DFT results

Ni2Mn3O8 [#12] | r2SCANh | magnetic moment: 5.00 μB per formula unit
Sc5Se4S [#87] | r2SCAN | magnetic moment per formula unit: 0.00 μB
CaMgNi4 [F-43m] | r2SCAN | magnetic moment: 1.38 μB per formula unit
CsNp2F8 [#12] | r2SCAN | magnetic moment per formula unit: 7.00 μB
Mn2Pd5O12 [#10] | r2SCAN+U | net magnetic moment per formula unit: 0.00 μB
Nd2SnTe [#141] | r2SCAN (remark: 4f moments left out) | total magnetic moment: 0.00 μB/formula unit
IrVO5 [#62] | r2SCAN+U | total magnetic moment per formula unit: 0.00 μB
Nb2AuAl3 [#194] | r2SCAN | net magnetic moment: 0.00 μB/formula unit
Mg6CoFe16CrO31N [#1] | r2SCAN | net magnetic moment: 50.00 μB/formula unit
SrAg2SnS4 [#23] | r2SCAN+rVV10 | net moment: 0.00 μB per formula unit
Mg2GeSiN4 [Pc] | r2SCAN | magnetic moment per formula unit: 0.00 μB
MgMo2O7 [#4] | r2SCAN | magnetic moment: 0.00 μB/formula unit
CaNi5B2 [#71] | r2SCAN | magnetic moment per formula unit: 0.00 μB
NiHfO3 [#148] | LDA+U (remark: other calculations of this phase find no net moment) | net moment per formula unit: 2.0 μB
LaRhGe [#59] | r2SCAN+rVV10 | net moment per formula unit: 0.00 μB
Y3FeGa3Sn2 [#189] | r2SCAN | total spin moment per formula unit: 0.00 μB
MgAl2Ta2WN6 [#63] | r2SCAN | total spin moment per formula unit: 0.00 μB
Mn5PtNi4 [#123] | r2SCAN (remark: another spin order may be lower) | net magnetic moment: 23.36 μB per formula unit
Ca2ReH7 [#44] | r2SCAN | net moment per formula unit: 0.00 μB
Cd2SnSe4 [#82] | r2SCAN+rVV10 | net moment: 0.00 μB/formula unit
CoNiCu [#156] | SCAN (remark: other calculations of this phase find no net moment) | total spin moment: 2.46 μB/formula unit
Cs4Li3MgAsTe3 [#12] | HSE06+D3 | total magnetic moment: 0.00 μB per formula unit
La11V4O26 [P-1] | r2SCAN (remark: the magnetic order is undecided) | total magnetic moment per formula unit: 1.00 μB
Co2Sc3AlO8 [#212] | r2SCAN+U (remark: the magnetic order is undecided) | total magnetic moment per formula unit: 0.00 μB
Ba3InB9O18 [P63/m] | r2SCAN+rVV10 | net magnetic moment per formula unit: 0.00 μB
NaBa4Lu3H6O6 [#167] | r2SCAN | net moment: 0.00 μB/formula unit
La3Pt4Zn4 [#71] | r2SCAN | total spin moment: 0.00 μB per formula unit
K2AuAs [#152] | r2SCAN | net moment: 0.00 μB/formula unit
Pt2BrCl3 [#36] | HSE06 | total spin moment: 0.00 μB per formula unit
Rh2O3(II)-type Ga2O3 | r2SCANh | magnetic moment: 0.00 μB/formula unit
Ba2GaH6(BH4) [#160] | PBE | net magnetic moment: 0.00 μB/formula unit
Li2CuSi [F-43m] | r2SCAN | total magnetic moment: 0.00 μB/formula unit